Simulation summary

PBEsol run on AgAlSe2 (P3m1) finished: unit cell volume (Z = 1) = 83.53 Å³
PBE run on Cr3SnN (R-3m) finished: unit cell volume (hexagonal axes) = 186.0 Å³, number of atoms in the cell = 15
PBEsol run on elemental gallium (R-3m, no. 166) finished: unit cell volume (hexagonal axes) = 776.2 Å³, number of atoms in the cell = 36
r2SCAN run on Hf2V3Ga (P63/mmc) finished: unit cell volume = 200.8 Å³, number of formula units Z = 2
r2SCAN run on AgCaLiK2 (P4/nmm, no. 129) finished: unit cell volume (10 atoms) = 423.6 Å³
B3LYP run on Ga4Bi2O9 (Pbam, no. 55) finished: unit cell volume = 406.8 Å³, number of formula units Z = 2
r²SCAN+rVV10 run on Sn2MgLiNaSe4 (R3m, no. 160) finished: unit cell volume (hexagonal axes, Z = 3) = 666.6 Å³
PBE run on IrNi2Si6 (P-3m1) finished: unit cell volume = 127.7 Å³, number of atoms in the cell = 9
r²SCAN+rVV10 run on Al2CS (Pna21) finished: unit cell volume (16 atoms) = 242.7 Å³
HISS run on Sn2Pd9Hf (P4/mmm, no. 123) finished: unit cell volume (Z = 1) = 189.9 Å³
HSE06 run on Sc2Cu2Sr3O5S2 (I4/mmm, no. 139) finished: unit cell volume (Z = 2) = 430.6 Å³
r2SCAN run on HfZr3O8 (I-42m) finished: unit cell volume = 269.9 Å³, number of formula units Z = 2
PBEsol run on Sn5Mg2 (P4/mbm, no. 127) finished: unit cell volume = 349.7 Å³, number of formula units Z = 2, volume per atom = 24.98 Å³
PBEsol run on NbTaK2O6 (R3m, no. 160) finished: unit cell volume (hexagonal axes) = 382.1 Å³, number of formula units Z = 3, volume per atom = 12.74 Å³
PET-OMAD-S+D3(BJ) (machine-learned potential) run on Ga3InSeS3 (P3m1, no. 156) finished: unit cell volume = 175.8 Å³, number of atoms in the cell = 8
Tersoff (force field) run on ST12 elemental silicon finished: unit cell volume (12 atoms) = 229.6 Å³, volume per atom = 19.13 Å³